First-principles data

[r2SCAN] SrAgIn4 in Cmcm: CIELAB lightness L* = 88, CIELAB a* = 0.00, CIELAB b* = 3, C* value in CIELAB color space = 3
[r2SCAN] HfTi4Ta3N8 in R-3m: principal component of the electric field gradient at the hafnium site = -2.14 ×10²¹ V/m², hafnium electric field gradient (EFG) asymmetry parameter = 0.00, absolute value of the nuclear quadrupole coupling constant of hafnium = 174 MHz, highest nuclear quadrupole resonance frequency of hafnium = 37.3 MHz, principal component of the electric field gradient at the tantalum site = 2.31 ×10²¹ V/m², tantalum electric field gradient (EFG) asymmetry parameter = 0.33
[PBEsol] MoN (molybdenum mononitride) in P3m1, Pb_Mo center, substituted fraction x = 1/18: ΔE_sub = 4.9 eV
[r2SCAN+rVV10] TiO2-Nb2O5-Ta2O5 glass (molar ratio 67.5:21.2:11.3) (remark: a learned potential made the glass; this method failed its lab check; its conductivities tend to be low): Allen–Feldman thermal conductivity κ_AF at T = 100 K = 0.441 W/(m K), Allen–Feldman thermal conductivity κ_AF at T = 150 K = 0.624 W/(m K), Allen–Feldman thermal conductivity κ_AF at T = 200 K = 0.756 W/(m K), Allen–Feldman thermal conductivity κ_AF at T = 250 K = 0.852 W/(m K), Allen–Feldman thermal conductivity κ_AF at T = 400 K = 1.01 W/(m K), Allen–Feldman thermal conductivity κ_AF at T = 500 K = 1.06 W/(m K)